{"formula": "Ti5Ge3C", "sg": "P63/mcm", "xc": "r2SCAN", "colour CIELAB (L*)": 77, "colour CIELAB (a*)": -4, "colour CIELAB (b*)": 5, "colour CIELAB (C*)": 7}
{"formula": "CaCuAgSi₂", "sg": "I-4m2", "xc": "r2SCAN", "colour CIELAB (L*)": 66, "colour CIELAB (a*)": 2, "colour CIELAB (b*)": -5, "colour CIELAB (C*)": 6}